| compound | symmetry | theory | remark | longitudinal speed of sound in a polycrystal [km/s] | transverse speed of sound in a polycrystal [km/s] | elastic Debye temperature [K] | observed |
|---|---|---|---|---|---|---|---|
| Cr6AlGaN2 | Fm-3m | PET-OMat-S (machine-learned potential) | - | 6.758 | 3.597 | 533.8 | - |
| Ga2Al2NbZr | Imm2 | PBEsol | - | 6.256 | 3.697 | 483.5 | - |
| Mg2Ca6C | Fm-3m | PBEsol | - | 4.854 | 2.647 | 279.2 | - |
| Mn3LiC | Pm-3m | SevenNet-l3i5 (machine-learned potential) | - | 7.184 | 3.435 | 503.1 | - |
| Ga2AlIr2La2 | Cm | PBEsol | - | 4.109 | 2.088 | 256.0 | - |
| Al2NaKPo3Te | C2 | PBEsol | - | 2.560 | 1.441 | 151.4 | - |
| MnSe | P63/mmc | PBEsol | not the ground state | 3.760 | 2.229 | 284.2 | MnSe (cubic, Fm-3m): Debye temperature = 360 K |
| AgAuYIn | F-43m | PET-OMAD-S (machine-learned potential) | - | 3.465 | 1.555 | 191.4 | - |